Computed values

monoclinic MnFe$_{2}$Co$_{3}$ (#10) by PBEsol -> cell volume V (6 atoms) 60.84 Å³
trigonal SrCd$_{2}$P$_{2}$ (#164) by SevenNet-l3i5+D3(BJ) (machine-learned potential) -> unit-cell volume (Z = 1) 116.6 Å³
orthorhombic ordered YAs$_{0.25}$Sb$_{0.75}$ (#65) by r²SCAN -> volume of the unit cell 457.5 Å³, number of atoms in the cell 16
tetragonal Sc$_{2}$NiIn (#123) by r²SCAN -> unit cell volume (Z = 1) 75.77 Å³
tetragonal SnMgO$_{2}$ (#99) by rVV10 -> cell volume V 72.48 Å³, number of atoms in the cell 4
zinc-blende gallium mononitride by LDA -> unit cell volume (Z = 4) 89.80 Å³
PbBi2TiO6 (R3) by r2SCAN+rVV10 -> unit cell volume (hexagonal axes) 441.1 Å³, number of atoms in the cell 30, volume per atom 14.70 Å³
tetragonal La$_{2}$CrIr$_{3}$P$_{4}$ (#115) by MACE-MPA-0 (machine-learned potential) -> cell volume (Z = 1) 172.8 Å³, volume per atom 17.28 Å³
monoclinic CsRbPb$_{2}$F$_{6}$ (#6) by r²SCAN -> unit cell volume 235.8 Å³, number of formula units Z 1
RbTl3(TeO3)2 (P21) by r2SCAN+rVV10 -> conventional cell volume (Z = 2) 484.3 Å³
tetragonal Pd$_{4}$Se (#114) by PET-MAD-S 1.6 (machine-learned potential) -> volume of the unit cell (Z = 2) 159.2 Å³
W (Im-3m) by LAK -> volume of the unit cell 32.31 Å³, number of atoms in the cell 2